Calculated properties

r²SCAN with HSE06 band edges run on fergusonite LuNbO₄ in C2/c, oxygen self-interstitial (Oᵢ), in the growth that favours it most finished: formation energy with Fermi level in mid gap = 2.73 eV